Simulation summary

Within r2SCAN, a (01-12) slab of ordered LiTa<sub>0.25</sub>Nb<sub>0.75</sub>O<sub>3</sub> (space group No. 146) (terminated by a half-occupied layer of O over 2 Li, 2 O and TaNb and, on the other side, terminated by a half-occupied layer of O over 2 O and 2 Nb) is found to have a mean surface energy γ of 1.44 J m⁻² and an average of the principal surface stresses (mean of both faces, tension positive) of -1.1 N/m. A (110) slab of LaY<sub>2</sub>TaO<sub>7</sub> (space group No. 63) (terminated by a half-occupied layer of O over 2 O and Y and, on the other side, terminated by a half-occupied layer of O over 3 O) was studied in r2SCAN, where its mean surface energy γ equals 1.23 J m⁻², its E − E<sub>VBM</sub> of occupied surface states equals 0.44 eV and its average of the principal surface stresses (mean of both faces, tension positive) equals 1.4 N/m. Within r2SCAN, a (100) slab of A15 V<sub>3</sub>Sb (terminated by V<sub>2</sub>Sb over V and, on the other side, terminated by V over V<sub>2</sub>Sb) is found to have a mean surface energy γ of 2.30 J m⁻² and an average of the principal surface stresses (mean of both faces, tension positive) of 1.7 N/m. Within r2SCAN+rVV10, a (110) slab of CsHg<sub>5</sub>Cl<sub>11</sub> (space group No. 12) (terminated by Cl over HgCl and, on the other side, terminated by Cl over Cl and Hg) is found to have a mean surface energy γ of 0.19 J m⁻² and an average of the principal surface stresses (mean of both faces, tension positive) of 0.1 N/m. Within r2SCAN+rVV10, a (011) slab of La<sub>3</sub>InTe<sub>2</sub> (space group No. 71) (terminated by Te over La and Te and, on the other side, terminated by La over In) is found to have a mean surface energy γ of 1.04 J m⁻² and an average of the principal surface stresses (mean of both faces, tension positive) of 0.4 N/m. A (010) slab of Tb<sub>2</sub>Rh<sub>3</sub>Sn<sub>5</sub> (space group No. 36) (terminated by Sn over Rh and Sn and, on the other side, terminated by Tb over Sn) was studied in r2SCAN, where its mean surface energy γ equals 1.04 J m⁻² and its average of the principal surface stresses (mean of both faces, tension positive) equals 0.8 N/m. A (111) slab of cubic double perovskite Ba<sub>2</sub>CaOsO<sub>6</sub> (terminated by Ba over 3 O and, on the other side, terminated by Ca over Ba) was studied in r2SCAN, where its mean surface energy γ equals 1.19 J m⁻² and its average of the principal surface stresses (mean of both faces, tension positive) equals 1.2 N/m. Within r2SCAN, a (100) slab of Y<sub>2</sub>PdCuAl<sub>4</sub> (space group No. 38) (terminated by YCu over Al and, on the other side, terminated by Al over Al and YPd) is found to have a mean surface energy γ of 1.63 J m⁻² and an average of the principal surface stresses (mean of both faces, tension positive) of 0.5 N/m. Within r2SCAN, a (011) slab of ordered Ba<sub>0.5</sub>Sr<sub>0.5</sub>Ag (space group No. 38) (terminated by a half-occupied layer of Sr over Ba and, on the other side, terminated by a half-occupied layer of Sr over Ag) is found to have a mean surface energy γ of 0.57 J m⁻² and an average of the principal surface stresses (mean of both faces, tension positive) of 0.3 N/m. A (001) slab of GdAl<sub>22</sub>O<sub>34</sub> (space group No. 2) (terminated by a half-occupied layer of GdO<sub>2</sub> over 2 Al) was studied in r2SCAN, where its mean surface energy γ equals 0.93 J m⁻² and its average of the principal surface stresses (mean of both faces, tension positive) equals 0.1 N/m. The (11-20) surface of BaSn3O4 (space group P-62c) (ending in half a plane of Sn over Sn, half a plane of O, O, half a plane of Sn and BaO and, on the other side, ending in half a plane of Sn over half a plane of O, half a plane of Sn and BaO) was studied in r2SCAN, where its mean surface energy γ equals 0.46 J m⁻², its unoccupied surface-state depth (E<sub>c</sub> − E<sub>ss</sub>) equals 0.34 eV and its average of the principal surface stresses (mean of both faces, tension positive) equals 0.2 N/m. Within r2SCAN, a (102) slab of kesterite Cu<sub>2</sub>BeSnSe<sub>4</sub> (terminated by a half-occupied layer of Se over 2 Se and, on the other side, terminated by a half-occupied layer of Se over Cu<sub>2</sub>BeSnSe) is found to have a mean surface energy γ of 0.55 J m⁻² and an average of the principal surface stresses (mean of both faces, tension positive) of 0.6 N/m.